First-principles data

## lithium metaborate (LiBO2) (I-42d, No. 122), temperature: 300
Boltzmann equation in r2SCAN results
Tr(κ_L)/3 at 300 K from DFT (r2SCAN) and the Boltzmann transport equation: 35.19 W/m·K
minimum over directions of the r2SCAN lattice thermal conductivity (LTC) at 300 K: 33.9 W/m·K
mean ratio of phonon line width to phonon frequency at 300 K (DFT-BTE, r2SCAN): 0.80 %
relative coherence contribution to the lattice thermal conductivity at 300 K (BTE, r2SCAN): 1.00 %

## AgIn3La6Se14 (P3, No. 143), temperature: 300
Boltzmann equation in r2SCAN results
Tr(κ_L)/3 at 300 K from DFT (r2SCAN) and the Boltzmann transport equation: 0.55 W/m·K
worst-direction phonon thermal conductivity k_ph at 300 K (Boltzmann transport, r2SCAN): 0.51 W/m·K
ratio of maximum to minimum directional lattice thermal conductivity at 300 K from the Boltzmann transport equation with the r2SCAN functional: 1.19
average frequency-normalised phonon broadening at 300 K at the r2SCAN level: 5.0 %
proportion of the phonon thermal conductivity due to interband tunnelling at 300 K in r2SCAN: 40 %

## Au2PdSe6Si2 (Pbam, No. 55), temperature: 300
Boltzmann equation in r2SCAN+rVV10 results
Tr(κ_L)/3 at 300 K from DFT (r2SCAN) and the Boltzmann transport equation: 2.06 W/m·K
worst-direction phonon thermal conductivity k_ph at 300 K (Boltzmann transport, r2SCAN): 0.81 W/m·K
ratio of maximum to minimum directional lattice thermal conductivity at 300 K from the Boltzmann transport equation with the r2SCAN functional: 4.36
mean ratio of phonon line width to phonon frequency at 300 K (DFT-BTE, r2SCAN): 2.12 %
relative coherence contribution to the lattice thermal conductivity at 300 K (BTE, r2SCAN): 4.04 %